{"formula": "Y3GeTe2", "sg": "Immm", "xc": "r2SCAN+rVV10", "energy above hull [meV/atom]": 15, "cohesive energy [eV/atom]": 5.19, "states at Fermi level [per eV per atom]": 0.32, "unenhanced Sommerfeld coefficient [mJ/(mol K²)]": 4.56, "density [g/cm³]": 5.90, "formation energy with spin-orbit coupling [eV/atom]": -1.506}
{"formula": "orthorhombic MgCoZn", "sg": "Imma", "xc": "r2SCAN", "energy above hull [meV/atom]": 0.0, "cohesive energy [eV/atom]": 2.72, "states at Fermi level [per eV per atom]": 0.36, "unenhanced Sommerfeld coefficient [mJ/(mol K²)]": 2.58, "density [g/cm³]": 5.70}
{"formula": "Ca2GeSi", "sg": "P21/m", "xc": "r2SCAN", "energy above hull [meV/atom]": 6, "cohesive energy [eV/atom]": 3.86, "states at Fermi level [per eV per atom]": 0.36, "unenhanced Sommerfeld coefficient [mJ/(mol K²)]": 3.40, "density [g/cm³]": 3.11}
{"formula": "trigonal SrMgPt2Ge2", "sg": "P-3m1", "xc": "r2SCAN", "energy above hull [meV/atom]": 0.0, "cohesive energy [eV/atom]": 4.61, "states at Fermi level [per eV per atom]": 0.38, "unenhanced Sommerfeld coefficient [mJ/(mol K²)]": 5.40, "density [g/cm³]": 8.93, "formation energy with spin-orbit coupling [eV/atom]": -0.819}
{"formula": "orthorhombic Dy3Os", "sg": "Pnma", "xc": "r2SCAN", "remark": "4f levels left out", "energy above hull [meV/atom]": 0.0, "states at Fermi level [per eV per atom]": 0.63, "unenhanced Sommerfeld coefficient [mJ/(mol K²)]": 5.96, "density [g/cm³]": 10.73, "formation energy with spin-orbit coupling [eV/atom]": -0.313}
{"formula": "tetragonal Ca2Ni3RhP4", "sg": "P-4m2", "xc": "r2SCAN", "energy above hull [meV/atom]": 61, "cohesive energy [eV/atom]": 4.62, "states at Fermi level [per eV per atom]": 0.56, "unenhanced Sommerfeld coefficient [mJ/(mol K²)]": 13.2, "density [g/cm³]": 5.45}
{"formula": "Ta2Ni3", "sg": "P4/nmm", "xc": "r2SCAN", "energy above hull [meV/atom]": 23, "cohesive energy [eV/atom]": 6.26, "states at Fermi level [per eV per atom]": 0.43, "unenhanced Sommerfeld coefficient [mJ/(mol K²)]": 5.05, "density [g/cm³]": 13.29, "formation energy with spin-orbit coupling [eV/atom]": -0.293}
{"formula": "rhombohedral Ca4Pd2Pt", "sg": "R-3m", "xc": "r2SCAN", "energy above hull [meV/atom]": 53, "cohesive energy [eV/atom]": 3.86, "states at Fermi level [per eV per atom]": 0.49, "unenhanced Sommerfeld coefficient [mJ/(mol K²)]": 8.12, "density [g/cm³]": 5.50, "formation energy with spin-orbit coupling [eV/atom]": -0.665}
{"formula": "cubic RhCuAgZn", "sg": "F-43m", "xc": "r2SCAN", "energy above hull [meV/atom]": 108, "cohesive energy [eV/atom]": 3.53, "states at Fermi level [per eV per atom]": 0.23, "unenhanced Sommerfeld coefficient [mJ/(mol K²)]": 2.20, "density [g/cm³]": 10.25}
{"formula": "monoclinic ScPd3Si2", "sg": "C2/m", "xc": "r2SCAN", "energy above hull [meV/atom]": 48, "cohesive energy [eV/atom]": 5.09, "states at Fermi level [per eV per atom]": 0.51, "unenhanced Sommerfeld coefficient [mJ/(mol K²)]": 7.26, "density [g/cm³]": 7.35}
{"formula": "monoclinic La4SiAs2S", "sg": "P2/m", "xc": "r2SCAN+rVV10", "energy above hull [meV/atom]": 46, "cohesive energy [eV/atom]": 5.58, "states at Fermi level [per eV per atom]": 0.13, "unenhanced Sommerfeld coefficient [mJ/(mol K²)]": 2.40, "density [g/cm³]": 5.54}
{"formula": "hexagonal LaPdPtAl", "sg": "P-6m2", "xc": "r2SCAN", "energy above hull [meV/atom]": 30, "cohesive energy [eV/atom]": 5.40, "states at Fermi level [per eV per atom]": 0.47, "unenhanced Sommerfeld coefficient [mJ/(mol K²)]": 4.44, "density [g/cm³]": 9.35, "formation energy with spin-orbit coupling [eV/atom]": -1.055}